Simulation summary

r2SCAN run on Sr2Cu2Al (C2/c) finished: reflectance at a wavelength of 450 nm = 61 %, reflectance at a wavelength of 550 nm = 67 %, reflectance at a wavelength of 633 nm = 68 %, reflectance at a wavelength of 650 nm = 67 %
r2SCAN run on ScHf₂ (C2/c, No. 15) finished: reflectance at a wavelength of 450 nm = 53 %, reflectance at a wavelength of 550 nm = 56 %, reflectance at a wavelength of 633 nm = 48 %, reflectance at a wavelength of 650 nm = 48 %